Calculated properties

Q: What does GGA-PBE give for C14 ScMn2 (P63/mmc)?
A: The volume of the conventional unit cell is 168.1 Å³, the number of atoms in the cell is 12 and the volume per atom is 14.01 Å³.

Q: What does r2SCAN+rVV10 give for LaZn4Ga3 (P4/mmm)?
A: The cell volume is 146.1 Å³ and the number of formula units Z is 1.

Task: estimate the SevenNet-l3i5 (machine-learned potential) result for Na3SF (Pm-3m).
Answer: conventional cell volume (Z = 1) 85.55 Å³

Task: estimate the r²SCAN result for Ti7Ta8VC16 (P-1).
Answer: conventional cell volume (32 atoms) 338.6 Å³

Task: estimate the HSE result for Cu7Ge (Immm).
Answer: cell volume (16 atoms) 197.1 Å³ and volume per atom 12.32 Å³

Task: estimate the r²SCAN result for Zn3SSe2 (Cmc2_1).
Answer: unit-cell volume (24 atoms) 519.2 Å³

Task: estimate the PET-OMat-S (machine-learned potential) result for Mn2FePtNi4Pd4 (P1).
Answer: cell volume V 160.9 Å³ and number of formula units Z 1

Q: What does GGA-PBEsol give for Au4InAg (R3)?
A: The unit cell volume (hexagonal axes, 18 atoms) is 317.6 Å³.